Computed values

r2SCAN gives CaAuGaAl (C2/m) a DOS at the Fermi level (SOC included) of 0.28 per eV per atom.
r2SCAN predicts that YMg2Ag2Sn2 (R-3m) has a DOS at the Fermi level (SOC included) of 0.26 per eV per atom.
r2SCAN predicts that NbAu2 (P6/mmm) has a DOS at the Fermi level (SOC included) of 0.26 per eV per atom.
r2SCAN predicts that La4RhSn (P21/m) has a DOS at the Fermi level (SOC included) of 0.69 per eV per atom.
r2SCAN predicts that Ca3PtAl3Sn2 (P-62m) has a DOS at the Fermi level (SOC included) of 0.31 per eV per atom.
r2SCAN gives Mg2HfRh3 (P-3m1) a DOS at the Fermi level (SOC included) of 0.25 per eV per atom and a cohesive energy Ec including the spin-orbit interaction of 5.01 eV per atom.
r2SCAN predicts that Cu6ScO8I (Fm-3m) has a DOS at the Fermi level (SOC included) of 0.22 per eV per atom.
r2SCAN+rVV10 predicts that Ba3Pd2Sb3 (Cmcm) has a DOS at the Fermi level (SOC included) of 0.42 per eV per atom.
r2SCAN predicts that BaBiPtO6 (P312) has a DOS at the Fermi level (SOC included) of 0.53 per eV per atom.
r2SCAN+rVV10 predicts that In3Bi (Immm) has a DOS at the Fermi level (SOC included) of 0.54 per eV per atom.
r2SCAN predicts that CoNiPt (P21/m) has a DOS at the Fermi level (SOC included) of 0.98 per eV per atom and a cohesive energy Ec including the spin-orbit interaction of 4.81 eV per atom.
r2SCAN+rVV10 gives PtTiSe4 (P2/m) a DOS at the Fermi level (SOC included) of 0.04 per eV per atom.
r2SCAN gives La2Pt8As (Amm2) a DOS at the Fermi level (SOC included) of 0.42 per eV per atom.
r2SCAN predicts that Rh3Pt5 (P4/mmm) has a DOS at the Fermi level (SOC included) of 1.32 per eV per atom and a cohesive energy Ec including the spin-orbit interaction of 5.21 eV per atom.